NiPd₃Sb₂ (#72) by DFT (r2SCAN) => CIE L* 77, CIE a* 3, CIE b* 9, CIELAB chroma C* 10
TlBiSe2 (R-3m), at 300 K by r²SCAN+rVV10 => median mean free path (MFP) of heat-conducting phonons 10 nm, median speed of heat-carrying phonons 1.4 km/s, median lifetime of heat-carrying phonons 7.3 ps
Tl₃ClBr₂ (#164) by SevenNet-l3i5 (machine-learned potential) => G_Hill 5.67 GPa, Hill-averaged Young's modulus 15.49 GPa, C11 26.75 GPa, C12 14.49 GPa, C13 17.03 GPa, C33 23.21 GPa
NdZnAsO (#129) by r²SCAN+rVV10 => G-modulus 44 GPa, E 112 GPa
Co₅Al₂Te₃ (#129) by r²SCAN+rVV10 => density ρ 6.83 g/cc, E_hull (compound itself excluded from the hull) 138 meV atom⁻¹, cohesion energy 4.16 eV per atom, N(EF) 0.49 per eV per atom
V₂W₅Mo (#55) by DFT (r2SCAN) => mean atomic volume 15 Å³ per atom
Nb2Fe3Ge (R-3m) by DFT (r2SCAN) => largest sphere-integrated spin magnetisation 2.48 Bohr magnetons
melt-quenched amorphous SiC₄.₂₆₃ (mass density 2.675 g cm⁻³) by r²SCAN+rVV10 (remark: a learned potential made the glass) => E 282 GPa, mean coordination number ⟨r⟩ 3.46, mean bond distance 1.651 angstrom, energy of formation from the elements 0.555 eV per atom, p 4.6 GPa
Cu₃GaF₈ (#5) by hybrid DFT (HSE06) => calculated band gap in one spin channel 4.62 eV
β-Si₃N₄, Hᵢ-Oᵢ associate by PBE0 (remark: the host may rearrange around H_i–O_i(-1)) => (+/−) charge transition level above the VBM 1.61 eV, (−/3−) charge transition level above the VBM 5.50 eV
Sn (#141) by DFT (r2SCAN) => reflectance at a wavelength of 450 nm 88 %, reflectance at a wavelength of 550 nm 85 %, reflectance at a wavelength of 633 nm 86 %, reflectance at a wavelength of 650 nm 86 %
BaPd₂In (#194) by DFT (r2SCAN) (remark: metallic, and in good metals electrons carry most of the heat) => Pugh ratio (K/G) 2.60, P-wave velocity VP 3.26 km/s, shear sound velocity 1.64 km/s, average sound speed v_avg 1.84 km/s, TD 185 K, minimal lattice thermal conductivity (k_min) 0.41 W/m-K
YbNi2Zn3 (P6/mmm) by DFT (r2SCAN) => reflection dip wavelength λ_dip 520 nm, reflectivity at the bottom of the spectral dip 50 %
IrO₂ (#205) by DFT (r2SCAN) => bulk modulus K 322 GPa
LuNi₂Si₂ (#139) by DFT (r2SCAN) => 400–700 nm absorption cross section per volume of a sphere in water in the small-particle limit 22 μm²/μm³, 700–1350 nm absorption cross section per volume of a sphere in water in the small-particle limit 6.3 μm²/μm³
Pb₃Sn₂SSe₄ (#160) by DFT (r2SCAN) => calculated band gap Eg 0.2 eV
B3 AlP, Ag_Al by the study of a defect (r²SCAN, against HSE06's band edges, with one trapped carrier's self-interaction removed) => ΔEf of the defect at midgap under optimal growth conditions for its formation 2.00 eV
Nb₄PdPt₃Ge₄ (#6) by r²SCAN+SOC => electronic density of states near the Fermi level (within about 0.4 eV) 0.551 states/eV per atom, alloy formation enthalpy from the Pnma parent compounds NbPtGe and NbPdGe -3.782 meV atom⁻¹
Mg₁₄CrSn (#38) by DFT (r2SCAN) => mean atomic volume 22 Å³ per atom
Ca₄SbNTe (#63) by r²SCAN+rVV10 (remark: without LO-TO splitting) => highest-frequency Γ mode without LO–TO splitting 467 cm-1
CsNaLa₂O₄ (#187) by vdW-DF-cx => mean atomic volume 19 Å³ per atom
MnPSe3 (C2/m) by r²SCAN+rVV10 => Bader partial charge averaged over Mn sites 1.16 e, Bader partial charge averaged over P sites 0.42 e, Bader partial charge averaged over Se sites -0.53 e
C17H13ClFNO3 (P-1) by r²SCAN+rVV10 => E_above_hull 336 meV atom⁻¹, cohesion energy 5.08 eV per atom, density ρ 1.52 g/cc
Zn₂AsI (#122) by an estimate of the branch point (r²SCAN+rVV10) => branch-point energy EBP above the valence-band edge 0.92 eV
BaRhAl6 (P4/mmm), neutral Rh vacancy, 32-atom cell by DFT-PBEsol => electronic density of states near the Fermi level (within about 0.4 eV) 0.373 states/eV per atom
AgCrZrS4 (Cm) by DFT (r2SCAN) => Néel temperature TN 46 K, mean-field transition temperature TMF 101 K, Weiss temperature 56 K, energy width of the spin-wave spectrum 34 meV, spin-wave velocity along the fastest direction 3.9 km/s, lowest magnon velocity 1.0 km/s
Pd2Cu3 (P4/mmm) by DFT (r2SCAN) => ρ × λ (worst axis) 12.6 ×10⁻¹⁶ Ω m²
PtAg3 (Pm-3m), at 2 GPa by vdW-DF2 => average band velocity magnitude at EF 8.930 10⁵ m/s
AgAu₃Bi₄O₈ (#44) by hybrid DFT (HSE06) => calculated lowest direct band-gap energy E_dir 2.590 eV
CoNpF6 (R-3m) by r²SCAN+U => opposite-spin valence band edge below the VBM 0.11 eV, opposite-spin conduction band edge above the CBM 0.37 eV
terlinguaite (Hg₂OCl) by DFT (r2SCAN) => me* 0.80 mₑ
CoPSe (#61) by r²SCAN shifted to the HSE06 gap => long-wavelength refractive index 3.98, high-frequency dielectric constant 15.8, RI at 589 nm 5.28, optical anisotropy Δn in the long-wavelength limit 0.030, refractive-index anisotropy at 589 nm 0.037, direct absorption edge (α = 1 μm⁻¹) 1.91 eV